Simulation summary

r²SCAN shifted to the HSE06 gap run on Rb2U3IrO12 (R-3m) finished: refractive index at 589 nm (E ⊥ c) = 2.45, refractive index along the c axis at 589 nm = 2.46
r2SCAN meta-GGA run on Sc4PSe3 (I4/mmm) finished: free-carrier plasma frequency = 4.60 eV, rms electron group velocity at EF = 6.34 ×10⁵ m/s, product of resistivity and mean free path = 15.2 ×10⁻¹⁶ Ω m², minimum unscreened plasma frequency = 2.41 eV, maximum Drude plasma frequency = 5.37 eV, best-axis ρλ = 11.3 ×10⁻¹⁶ Ω m²
r²SCAN+rVV10 run on melt-quenched amorphous TaTiNbOx (Ta:Ti:Nb = 50:42:8) (remark: a learned potential made the glass) finished: harmonic heat capacity at 100 K = 0.158 J/g·K, harmonic heat capacity at 150 K = 0.240 J/g·K, harmonic heat capacity at 200 K = 0.304 J/g·K, harmonic heat capacity at 250 K = 0.352 J/g·K, harmonic heat capacity at 300 K = 0.389 J/g·K, harmonic heat capacity at 400 K = 0.437 J/g·K
G0W0+BSE run on RbAuF6 (R-3) finished: lowest direct exciton binding energy = 4.546 eV, EX (lowest bright state) = 5.101 eV
mBEEF run on Ca2Sn4Se5S (Cmmm) finished: energy relative to the composition-weighted average of CaSn2S3 and CaSn2Se3 in their I4/mmm forms = -2.697 meV/atom
r²SCAN+rVV10 with HSE06 band edges run on La2Si2O7(001) [P21/c]/MnO2(101) [P42/mnm] stack finished: valence-band edge of La2Si2O7 above that of MnO2 = -0.34 eV, conduction-band edge of La2Si2O7 above that of MnO2 = 4.83 eV
HSE06 hybrid DFT run on amorphous Ga2O3, Au on Ga's site, mean over sites (remark: this method failed its lab check; a learned potential made the glass) finished: effective correlation energy U for charge state -1 = 0.05 eV
HSE06 hybrid DFT run on Ca4SeSF4 (Cmmm) finished: E_f = -3.3 eV atom⁻¹